Compound, Symmetry, System, Theory, Remark, Result, observed
LiBeSb, #186, -, "derived from a calculation of masses (PBEsol's bands fitted to HSE06's, with spin-orbit coupling)", -, HSE06-calculated limited DOS effective mass of electrons 1.38 m_e, -
Sr2ScRuO6, P21/c, -, r2SCAN meta-GGA, -, crystallographic density Dx 5.47 g/cm3; energy above the convex hull of competing phases -70 meV atom⁻¹; cohesive energy per atom 5.86 eV per atom, -
PrAu5Zn, #131, -, r2SCAN meta-GGA, -, ΔHf -0.49 eV per atom, -
phosphorus oxynitride, #24, -, r2SCAN meta-GGA, -, crystallographic density Dx 2.72 g/cm3; energy above the convex hull of competing phases -56 meV atom⁻¹; cohesive energy per atom 4.96 eV per atom, -
BaSeO3, Pm-3m, -, r2SCAN+rVV10, -, theoretical energy band gap 0.00 eV, -
Sn3Si5, #215, -, DFT (PBE), -, volume 25.8 Å^3/atom, -
Cs3ZnCl5, I4/mcm, -, HSE06 hybrid DFT, -, theoretical energy band gap 5.88 eV, -
lead tellurite, #14, -, r2SCAN meta-GGA, -, ΔHf -1.18 eV per atom, -
TbFeH3, Pm-3m, -, DFT (PBE), -, volume 8.9 Å^3/atom, -
beryllium telluride, #216, -, r2SCAN meta-GGA, -, volume 22.6 Å^3/atom, -
2H-copper aluminum oxide, #194, -, "r2SCAN+rVV10 with independent particles and HSE06's gap, where absorption reaches 1 per μm", "by direct transitions alone, 0.40 eV above the indirect gap", E(α = 1 μm⁻¹) 3.92 eV, -
HfC2, #191, at the lattice parameters of HfB2, DFT (PBE), -, average DOS within approximately ±0.2 eV of the Fermi level 0.306 states/eV per atom; Fermi-surface average of vF 7.971 10⁵ m/s, -
alpha-rhombohedral boron, -, (10-10) in-plane biaxial strain of -0.8%, DFT (PBEsol), -, unit cell dimension c 12.40 Å; crystallographic density Dx 2.541 g/cm3; avg. NN distance rNN 1.713 Å; distance from boron to the closest atom in its first coordination shell 1.655 Å; maximum distance from B to its first-shell neighbors 1.992 Å; strain along the (10-10) plane normal 0.272 %, "unstrained B (α-rhombohedral, R-3m): a = 4.908, c = 12.567 Å (hexagonal cell); unstrained B (β-rhombohedral, R-3m): density = 2.3 g/cm³ (single crystal, X-ray density, X-ray diffraction)"
boron nitride, #216, P = 4 GPa, PBE+D3, -, effective mass of electrons 0.39 m_e, -
CdHgSTe, P3m1, -0.8% biaxial strain in the (0001) plane, r2SCAN meta-GGA, -, lowest zone-center optical phonon frequency (negative if imaginary) 20.24 cm⁻¹, -
CuAl5, #167, -, EAM (force field), -, lowest zone-center optical phonon frequency (negative if imaginary) 76.23 cm⁻¹, -
NaTlHg2F6, #146, -, r2SCAN+rVV10, -, net spin moment 0.00 μB per atom, -
Y2InN3, #164, P = 10 GPa, r2SCAN meta-GGA, without LO-TO splitting, highest-frequency Γ mode without LO–TO splitting 611 cm⁻¹, -
MnFeScTe3, P-6c2, -, r2SCAN meta-GGA, -, volume 24.3 Å^3/atom, -
CrNiSi, #62, spin-restricted, r2SCAN meta-GGA, -, volume 11.4 Å^3/atom, -
Tl2CdSnSe4, #121, -, DD-r2SCANH with spin-orbit coupling, -, "smallest vertical gap relative to the band gap Eg, both from DD-r2SCANH 0.00 eV", -
TiIrSi2, #11, -, PET-OMat-S (machine-learned potential), -, shear modulus (VRH average) 52.95 GPa; E_VRH 143.5 GPa, -
CaAlSi, #109, -, r2SCAN meta-GGA, -, ΔHf -0.43 eV per atom, -
ScAlGa2N4, #160, (0001) in-plane biaxial strain of +1.6%, DFT (PBE), -, lowest zone-center optical phonon frequency (negative if imaginary) 100.6 cm⁻¹; mean clamped-ion dielectric constant 8.485; static refractive index n(0) averaged over directions 2.913; Δn (ne − no) -0.071, -
Ti4FeSi3, #140, "double counting: fixed, kelvin: 600", "PBEsol+DMFT at 600 K with a fixed double counting, paramagnetic", -, DMFT gap in the paramagnetic phase 0.0 eV; m*/m_DFT from DMFT 2.2; DMFT electronic specific heat coefficient per formula unit 70.3 mJ/(mol K²); largest dynamically screened local magnetic moment along a single axis in the paramagnetic phase (DMFT) 1.1 μ_B; max. local √⟨m_z²⟩ (DMFT) 2.03 μ_B, -
Ta, Im-3m, at 4.5 GPa, DFT (PBEsol), -, average DOS within approximately ±0.2 eV of the Fermi level 1.276 states/eV per atom; Fermi-surface average of vF 6.275 10⁵ m/s; direction-averaged ωp 9.291 eV; ⟨ρλ⟩ (orientational average) 4.055 10⁻¹⁶ Ω m², Ta (Im-3m) at ambient pressure: plasma energy = 6.2 eV
Al2BP3, #119, -0.5% uniaxial deformation along [100], DFT (PBEsol), -, "hole effective mass (harmonic mean over directions) 0.331 m_e; energy relative to the unstrained structure 0.224 meV atom⁻¹; σ (uniaxial, tension positive) -0.821 GPa", -
bismuth, #57, -, r2SCAN+rVV10, -, ΔHf 0.10 eV per atom, -
Ba2SiSe4, #11, -, DFT (PBE), -, crystallographic density Dx 4.68 g/cm3; cohesive energy per atom 4.17 eV per atom, "density = 4.9 g/cm³ (monoclinic, calculated from X-ray cell)"
cobalt monoboride, #63, -, r2SCAN meta-GGA, -, shear modulus of elasticity 164.2 GPa; E-modulus 420 GPa, -
BiMn2VO7, #8, "ε_biax = +2% in the (001) plane, all other strains zero", DFT (PBE), -, avg. NN distance rNN 1.871 Å; distance from manganese to the closest atom in its first coordination shell 1.913 Å; maximum distance from Mn to its first-shell neighbors 2.172 Å, -
LaAsSe, Pnma, -, r2SCAN+rVV10, -, crystallographic density Dx 6.36 g/cm3; energy above the convex hull of competing phases 12 meV atom⁻¹; cohesive energy per atom 5.13 eV per atom; DOS at EF 0.00 per eV per atom, -